{"formula": "ZnAuAg3", "sg": "P1, triclinic", "xc": "PET-MAD-S 1.6 (machine-learned potential)", "unit cell volume (15 atoms) [Å³]": 251.9}
{"formula": "CrMnTe2", "sg": "P4/mmm, tetragonal", "xc": "PBE", "unit cell volume [Å³]": 95.07, "number of atoms in the cell": 4}
{"formula": "C12H20Cl2PtS2", "sg": "P21/c, monoclinic", "xc": "r²SCAN+rVV10", "unit cell volume (74 atoms) [Å³]": 724.5}
{"formula": "Ni2InSn", "sg": "Fm-3m", "xc": "PBE", "unit cell volume (Z = 4) [Å³]": 253.8}
{"formula": "Sc5Sb4S", "sg": "Immm, orthorhombic", "xc": "PBEsol", "volume of the unit cell (20 atoms) [Å³]": 460.3, "volume per atom [Å³]": 23.02}
{"formula": "KCrVF6", "sg": "F-43m", "xc": "r²SCAN+U", "unit cell volume (Z = 4) [Å³]": 506.2}
{"formula": "Pb4CdS5", "sg": "Immm, orthorhombic", "xc": "PBEsol", "unit-cell volume [Å³]": 490.3, "number of formula units Z": 2}
{"formula": "Na2ScSbSe4", "sg": "P2/m, monoclinic", "xc": "MACE-MPA-0 (machine-learned potential)", "unit cell volume (8 atoms) [Å³]": 200.0}
{"formula": "NiAl3", "sg": "R-3m, rhombohedral", "xc": "EAM (force field)", "unit cell volume (hexagonal axes) [Å³]": 169.9, "number of atoms in the cell": 12}
{"formula": "SrCd2N2", "sg": "P-3m1, trigonal", "xc": "PBEsol", "unit cell volume (Z = 1) [Å³]": 81.37}
{"formula": "Nb3VAs4Te4", "sg": "C2", "xc": "PET-OMat-S (machine-learned potential)", "cell volume [Å³]": 495.2, "number of formula units Z": 2, "volume per atom [Å³]": 20.63}
{"formula": "Ti3Pd2CdO", "sg": "Fd-3m", "xc": "r2SCAN", "cell volume V (Z = 16) [Å³]": 1641}
{"formula": "GdCu4In", "sg": "F-43m", "xc": "PBE", "unit-cell volume [Å³]": 386.9, "number of atoms in the cell": 24}
{"formula": "CuGa3P2Se2", "sg": "P-4m2, tetragonal", "xc": "r2SCAN", "unit cell volume (8 atoms) [Å³]": 168.1}
{"formula": "GeSb4Te4", "sg": "P-3m1, trigonal", "xc": "r²SCAN+rVV10", "cell volume (Z = 1) [Å³]": 277.5, "volume per atom [Å³]": 30.83}
{"formula": "KMnCl3", "sg": "P4/mbm, tetragonal", "xc": "r²SCAN+U", "conventional cell volume (Z = 2) [Å³]": 250.6}
{"formula": "Nb15Mn", "sg": "Cmmm", "xc": "PBEsol", "cell volume (32 atoms) [Å³]": 543.6}
{"formula": "Pt2Pb3Se2Te3", "sg": "R3m, rhombohedral", "xc": "SevenNet-l3i5 (machine-learned potential)", "volume of the conventional unit cell (hexagonal axes) [Å³]": 809.7, "number of formula units Z": 3, "volume per atom [Å³]": 26.99}
{"formula": "CuAl5O9", "sg": "P-3", "xc": "r2SCAN", "conventional cell volume (Z = 2) [Å³]": 259.8}
{"formula": "GaAl4P5", "sg": "R3m, rhombohedral", "xc": "PET-OMAD-S+D3(BJ) (machine-learned potential)", "volume of the unit cell (hexagonal axes) [Å³]": 596.5, "number of atoms in the cell": 30}
{"formula": "YNi2CuGa4", "sg": "R-3m, rhombohedral", "xc": "PBEsol", "volume of the unit cell (hexagonal axes) [Å³]": 360.3, "number of formula units Z": 3}
{"formula": "Ag5VO4F2", "sg": "Amm2, orthorhombic", "xc": "r2SCAN", "conventional cell volume [Å³]": 343.4, "number of atoms in the cell": 24}
{"formula": "Ga4Sc2AlInO12", "sg": "P1, triclinic", "xc": "PBEsol", "volume of the unit cell [Å³]": 228.4, "number of formula units Z": 1, "volume per atom [Å³]": 11.42}
{"formula": "MoPt3Cu2", "sg": "P4/mmm, tetragonal", "xc": "PBEsol", "unit cell volume [Å³]": 82.75, "number of formula units Z": 1}